{"formula": "Co3 Ni4 V1", "sg": "I4/mmm, No. 139", "xc": "DFT (r2SCAN)", "remark": "doubtful", "conventional cell volume [Å³]": 173.5, "number of atoms in the cell": 16}